Simulation summary

- MoCrNiRu (Pmmm): DFT-r2SCAN Cr NQCC (absolute value) 4.15 MHz, highest zero-field quadrupole resonance frequency of the Cr nuclei 2.18 MHz, electric field gradient V$_{zz}$ at Ni 0.61 ×10²¹ V/m², η of the EFG at Ni 0.98, Ni NQCC (absolute value) 2.38 MHz, highest zero-field quadrupole resonance frequency of the Ni nuclei 1.37 MHz
- tetragonal ZrCoGe$_2$ (P4/nmm): DFT-r2SCAN Co NQCC (absolute value) 7.16 MHz, highest zero-field quadrupole resonance frequency of the Co nuclei 1.53 MHz